In the lab, MoSe2 (2H, P63/mmc) shows a refractive index of 4.83 (at 750 nm, Kramers-Kronig reflectivity). When MoSe2 [P-6m2] is calculated with HSE06+D3, the onset of strong absorption (10 per μm) is 2.103 eV, the reflectance at 589 nm is 37.42 %, the refractive index at 589 nm is 4.093, the extinction coefficient at 589 nm is 0.475, the refractive index at 193 nm is 2.195 and the extinction coefficient at 193 nm is 2.317.
We ran HSE06 on SrHgF4 [P4/mmm] and found that its onset of strong absorption (10 per μm) is 5.747 eV, its reflectance at 589 nm is 4.559 %, its refractive index at 589 nm is 1.543, its extinction coefficient at 589 nm is 0.000, its refractive index at 193 nm is 1.740 and its extinction coefficient at 193 nm is 0.322.
We ran PBEsol on Ca3Ga2O6 [I4/mmm] and found that its onset of strong absorption (10 per μm) is 4.385 eV, its reflectance at 589 nm is 13.37 %, its refractive index at 589 nm is 2.153, its extinction coefficient at 589 nm is 0.000, its refractive index at 193 nm is 2.642 and its extinction coefficient at 193 nm is 0.813.
When ScAl6GaN8 [P3m1] (+3.6% axial strain along [0001] at fixed cross-section) is calculated with DD-RSH-CAM, the onset of strong absorption (10 per μm) is 5.673 eV, the reflectance at 589 nm is 11.96 %, the refractive index at 589 nm is 2.057, the extinction coefficient at 589 nm is 0.000, the refractive index at 193 nm is 2.514 and the extinction coefficient at 193 nm is 0.351.
When wurtzite-derived Mg2PN3 (uniaxially strained by -0.75% along [001]) is calculated with HSE06, the onset of strong absorption (10 per μm) is 6.452 eV, the reflectance at 589 nm is 10.21 %, the refractive index at 589 nm is 1.939, the extinction coefficient at 589 nm is 0.000, the refractive index at 193 nm is 2.498 and the extinction coefficient at 193 nm is 0.141.
We ran BEEF-vdW on SrGa2PtO6 [R-3] and found that its onset of strong absorption (10 per μm) is 3.874 eV, its reflectance at 589 nm is 15.38 %, its refractive index at 589 nm is 2.290, its extinction coefficient at 589 nm is 0.000, its refractive index at 193 nm is 1.422 and its extinction coefficient at 193 nm is 0.844.
We ran r²SCAN+rVV10 on HgMoF6 [R-3m] and found that its onset of strong absorption (10 per μm) is 0.734 eV, its reflectance at 589 nm is 3.303 %, its refractive index at 589 nm is 1.444, its extinction coefficient at 589 nm is 0.000, its refractive index at 193 nm is 1.113 and its extinction coefficient at 193 nm is 1.289.
When CsK3H4S2Se2 [P1] is calculated with r2SCAN, the onset of strong absorption (10 per μm) is 4.410 eV, the reflectance at 589 nm is 8.322 %, the refractive index at 589 nm is 1.811, the extinction coefficient at 589 nm is 0.000, the refractive index at 193 nm is 1.908 and the extinction coefficient at 193 nm is 0.584.